Simulation summary

Au5AgSb6 [C2/m] was studied in r2SCAN (remark: metallic, and in good metals electrons carry most of the heat), where its B/G equals 4.01, its longitudinal wave velocity equals 3.23 km/s, its sound velocity v_T (shear mode) equals 1.40 km/s, its average speed of sound equals 1.58 km/s, its T_Debye equals 165 K and its minimum phonon thermal conductivity equals 0.41 W m-1 K-1.

PtTe2F [C2/m] was studied in r2SCAN+rVV10, where its B/G equals 2.20, its longitudinal wave velocity equals 2.71 km/s, its sound velocity v_T (shear mode) equals 1.44 km/s, its average speed of sound equals 1.61 km/s, its T_Debye equals 170 K and its minimum phonon thermal conductivity equals 0.39 W m-1 K-1.

Within r2SCAN+rVV10, InBa3As3 [Pnma] is found to have a B/G of 1.73, a longitudinal wave velocity of 3.38 km/s, a sound velocity v_T (shear mode) of 1.93 km/s, an average speed of sound of 2.15 km/s, a T_Debye of 199 K and a minimum phonon thermal conductivity of 0.39 W m-1 K-1.

Pt7ScY2P3 [I-4m2] was studied in r2SCAN (remark: metallic, and in good metals electrons carry most of the heat), where its B/G equals 3.24, its longitudinal wave velocity equals 4.47 km/s, its sound velocity v_T (shear mode) equals 2.09 km/s, its average speed of sound equals 2.35 km/s, its T_Debye equals 272 K and its minimum phonon thermal conductivity equals 0.73 W m-1 K-1.